First-principles data

compound, space group, case, method, remark, result
Pb16PdZr12Ti3O48, "P1, #1", -, r2SCAN, -, G 55 GPa; Young's modulus of elasticity 136 GPa
RbPrSe2, R-3m, -, r2SCAN+rVV10, -, main component Vzz of the EFG tensor at Rb -4.07 ×10²¹ V/m²; EFG asymmetry parameter η at the Rb site 0.00; modulus of the rubidium nuclear quadrupole coupling e²Qq/h 13.1 MHz; Rb NQR frequency ν_NQR (highest line) 6.57 MHz; main component Vzz of the EFG tensor at Se 0.15 ×10²¹ V/m²; EFG asymmetry parameter η at the Se site 0.00
La4BiSb2, "I-42d, #122", -, r2SCAN+rVV10, -, lanthanum site moment 0.15 μB
Fr2MoF6, "I4/mmm, #139", -, HSE06, -, calculated energy band gap 2.32 eV
GeSi4C4Sn, "I-4, #82", -, PBEsol, -, elastic stiffness constant C33 281.4 GPa; elastic stiffness constant C44 157.9 GPa; Poisson's ratio (Voigt–Reuss–Hill average) 0.200; empirically estimated Vickers hardness 18.44 GPa; longitudinal sound velocity vl (polycrystalline) 8.530 km/s; S-wave velocity of the polycrystalline material 5.226 km/s
YAuSTe, "R-3m, #166", -, HSE12, -, lowest ω_opt(Γ) (< 0 if imaginary) -31.58 cm⁻¹
SrMgO2, "P3121, #152", on the lattice of BaMgO2, DSH, -, calculated energy band gap 6.08 eV
Cu4GeO4, "P42/n, #86", -, r2SCAN's bands fitted to HSE06's (with spin-orbit coupling), -, "energy gap Eg of the band structure used, at the HSE06+SOC level 1.73 eV"
Pd5B2 on ZnTe(110), -, -, r2SCAN with HSE06 band edges, this method failed its lab check, φBn 1.15 eV; φBp 0.80 eV
RbCoC4O4, C2/c, -, r2SCAN, -, electron effective mass 12.00 m₀
eta-TiNi3, P63/mmc, electrons, r2SCAN with spin–orbit coupling, "The undoped crystal's own electrons and holes change the coefficient by 10 μV/K or more up to 10²¹ per cm³ at 300 K, up to 10²¹ at 600 K and up to 10²¹ at 900 K, and the second set's often at heavier doping and lower temperature too. Those values, of which some even have their sign reversed, hang on the overlap, and on giving electrons and holes the same relaxation time", thermopower S with 1e+21 carriers/cm³ at 900 K 3 uV/K
NbON (niobium oxynitride), "Pca21, #29", -, r2SCAN+rVV10, -, formation energy per atom -2.01 eV per atom
K2NiF4-type calcium orthogermanate, -, -, r2SCAN, -, Pugh's ratio B/G 1.62; longitudinal sound velocity 8.01 km/s; transverse sound velocity 4.67 km/s; average elastic wave velocity vm 5.18 km/s; T_Debye 680 K; minimal lattice thermal conductivity (k_min) 1.9 W/(m·K)
interface between Y3Si5 and Si(111), -, -, r2SCAN, -, interfacial energy 0.236 J m⁻²
AcGaZrO5, "C2/c, #15", -, r2SCAN, -, mean atomic volume 14.5 Å³/atom
CuCd2GaSe4, "I-42m, #121", -, r2SCAN+rVV10 and r2SCAN, signs depend on the cell's orientation, piezoelectric strain tensor component d14 -8.1 pC/N; piezoelectric strain tensor component d36 -3.3 pC/N